| crystal | space group | case | method | remark | result |
|---|---|---|---|---|---|
| Ba4PN | P2/m | - | r2SCAN+rVV10 | - | second-order elastic constant C11 41.4 GPa; second-order elastic constant C12 13.2 GPa; second-order elastic constant C13 4.2 GPa; second-order elastic constant C22 36.2 GPa; second-order elastic constant C23 4.7 GPa; second-order elastic constant C33 29.9 GPa |
| Rb2AuBi | Cmcm, No. 63 | - | PBEsol | - | volume 38.2 Å3/atom |
| CeNi2Sn2 | I4/mmm | - | r2SCAN | - | 5d orbital population per Ce atom (occupied states) 2.2; E_F-referenced center of mass of the occupied Ce 5d partial DOS -2.20 eV; 4f orbital population per Ce atom (occupied states) 1.1; E_F-referenced center of mass of the occupied Ce 4f partial DOS -0.48 eV; 3d orbital population per Ni atom (occupied states) 8.9; E_F-referenced center of mass of the occupied Ni 3d partial DOS -1.67 eV |
| MgZnSe2 | R3m, No. 160 | valence-band holes | r2SCAN+SOC | - | Seebeck coefficient at 300 K and a carrier concentration of 1e+18 cm⁻³ 526 μV K⁻¹; Seebeck coefficient at 300 K and a carrier concentration of 1e+19 cm⁻³ 333 μV K⁻¹; Seebeck coefficient at 300 K and a carrier concentration of 1e+20 cm⁻³ 165 μV K⁻¹; Seebeck coefficient at 300 K and a carrier concentration of 1e+21 cm⁻³ 55 μV K⁻¹ |
| CeIn2 | Imma, No. 74 | - | r2SCAN | - | heat of formation -0.58 eV/atom |
| SnNb2O6 | C2/c | - | r2SCAN | - | root-mean-square displacement of tin atoms along a at 298 K 0.100 Å; square root of the b-axis mean-square displacement of Sn at 298 K 0.078 Å; rms thermal displacement of Sn atoms parallel to c at 298 K 0.113 Å; root-mean-square displacement of niobium atoms along a at 298 K 0.064 Å; square root of the b-axis mean-square displacement of Nb at 298 K 0.063 Å; rms thermal displacement of Nb atoms parallel to c at 298 K 0.063 Å |
| Ir3Co4Rh | P4mm, No. 99 | - | PBEsol+DMFT | - | largest screened d-shell local moment in the paramagnetic phase 1.272 Bohr magnetons; largest instantaneous d-electron local moment 1.755 Bohr magnetons; mass enhancement m*/m 2.455 |
| Pb3ZnSSe3 | Amm2, No. 38 | at 1 gigapascals | HSE06 | - | distance from Pb to its farthest first-shell neighbor 3.286 Å; volumetric strain -3.061 % |
| Ca2CrO3(PO4) | Cm, No. 8 | - | r2SCAN+U | - | ⟨μ_spin(Cr)⟩ including induced moments 1 Bohr magnetons |
| Cs2TiSnW2O8(AsO4)2 | Pm, No. 6 | - | r2SCAN | - | net spin moment 0.00 μB per atom |
| ScCoBi | F-43m, No. 216 | - | r2SCAN | - | ħω_p 2.47 eV; RMS Fermi velocity 2.40 ×10⁵ m/s; product of resistivity and mean free path 21.0 ×10⁻¹⁶ Ω m² |
| NaBaZnSb | F-43m, No. 216 | keeping the NaBaHgSb lattice | LDA | doubtful | hole effective mass (harmonic mean over directions) 1.394 m_e |
| MgZn4Se4Te | Imm2, No. 44 | - | PBEsol | doubtful | static relative permittivity 10.1 |
| CsNaTiO3 | Cmcm, No. 63 | temperature: 300 K | r2SCAN | - | phonon frequency below which 50% of the heat is carried for a grain size of 100 nm 88 cm^-1; phonon frequency below which 90% of the heat is carried for a grain size of 100 nm 449 cm^-1 |
| Al0.57Zn0.19Na0.14Si0.1O1.315 glass | - | - | r2SCAN+rVV10 | a learned potential made the glass | harmonic heat capacity at 500 K 0.891 J g⁻¹ K⁻¹; harmonic heat capacity at 600 K 0.934 J g⁻¹ K⁻¹ |
| W3B2 | Cmmm, No. 65 | (041) face | r2SCAN | - | E_surf 3.07 J/m² |
| MgZn7Se8 | F-43m, No. 216 | Ta atom occupying a Mg lattice site | DD-RSH-CAM | - | E_ZPL (electron capture, initial charge +2) 2.10 eV; lattice reorganization energy λ (e⁻ capture, initial q = +2) 0.30 eV; mean energy of the phonons coupled to electron capture by a center of charge +2 29 meV; Huang–Rhys factor (lower bound) for electron capture in the +2 charge state 10.3; classical ΔE_b for nonradiative electron capture at charge +2 2.75 eV; luminescence band maximum for radiative capture of an electron by the defect with charge +2 1.80 eV |
| Ni(001) on TiB(101) (FeB structure) | - | - | r2SCAN+rVV10 | - | interface spacing 1.19 Å |
| F-43m BP(100) on I4/mmm Ca4Sb2O(001), fit 2 | - | - | r2SCAN+rVV10 with HSE06 band edges | - | ΔE_v (BP relative to Ca4Sb2O) -0.0682 eV; ΔE_c (BP relative to Ca4Sb2O) 0.518 eV |
| Ti2CuAl | P21/m, No. 11 | under uniaxial strain of -1.2% in the [100] direction | PBEsol | - | volume 14.9 Å3/atom |
| O0.6667Hf0.1667Si0.1667 glass | - | Ca atom occupying a Hf site, averaged over sites, Fermi level at the valence band maximum, referenced to fcc Ca and hcp Hf | r2SCAN | the same calculation in HSE06 failed its lab check; a learned potential made the glass | defect formation enthalpy in charge state 0 4.88 eV; defect formation enthalpy in charge state -1 5.91 eV; defect formation enthalpy in charge state -2 6.90 eV |
| PbSn3O5 | P21, No. 4 | (10-1) face | r2SCAN | perhaps lowered by a distortion | E_surf 0.17 J/m² |
| Fr3TcO3 | P21/m | - | r2SCAN+rVV10 shifted to the HSE06 gap | - | n_∞ 2.02; electronic contribution to the dielectric constant 4.09; refractive index at a wavelength of 589 nm 2.14; static electronic birefringence 0.146; Δn(589 nm) 0.256; lowest photon energy with direct absorption coefficient α_dir ≥ 1 μm⁻¹ 2.62 eV |
| stannite-type CuZn2GaSe4 | - | Cu vacancy, at the chemical potential limit most favorable to the defect | r2SCAN with HSE06 band edges | - | formation energy at the VBM for charge state 0 0.77 eV; formation energy at the VBM for charge state -1 0.83 eV |